Simulation summary

With MACE-MPA-0 (machine-learned potential), we obtain for Zn2TeSe in Cm a Poisson's ratio (Hill) of 0.304, a speed of sound (longitudinal, polycrystalline) of 2.695 km s⁻¹, a polycrystalline shear wave velocity of 1.430 km s⁻¹ and a Debye temperature from elastic constants of 151.5 K.